Computed values

Cu2CSe3 in P2, monoclinic by r2SCAN+rVV10 => cell volume 1279 Å³, number of formula units Z 12, volume per atom 17.76 Å³
NbHfCN in P3m1, trigonal by r2SCAN => cell volume (4 atoms) 45.82 Å³, volume per atom 11.45 Å³
HgNa2Br2I2 in P1, triclinic by HSE06 => cell volume 293.2 Å³, number of atoms in the cell 7
Cd3Mg12BaTe16 in I-43m, cubic by HSEsol => cell volume (Z = 2) 2201 Å³
CuAg2NaCl6 in P1, triclinic by r2SCAN => cell volume 230.8 Å³, number of atoms in the cell 10
α-GeTe in R3m by PBE => cell volume (hexagonal axes) 168.6 Å³, number of formula units Z 3
PbFeO4B in Pnma, orthorhombic by optB86b-vdW => cell volume (28 atoms) 342.2 Å³, volume per atom 12.22 Å³
HgB2SnO6 in R-3, rhombohedral by SevenNet-l3i5 (machine-learned potential) => cell volume (hexagonal axes, Z = 3) 347.0 Å³
SnCdAg2STe3 in Cc, monoclinic by PBEsol => cell volume 967.4 Å³, number of formula units Z 4
BiPbO2Br in P4/mmm, tetragonal by r2SCAN+rVV10 => cell volume 202.0 Å³, number of atoms in the cell 10
PaNaK2O4 in P2/m, monoclinic by r2SCAN => cell volume 131.2 Å³, number of formula units Z 1, volume per atom 16.40 Å³
InTl2Sc3Se6 in C2/m, monoclinic by MS0 => cell volume 630.2 Å³, number of atoms in the cell 24, volume per atom 26.26 Å³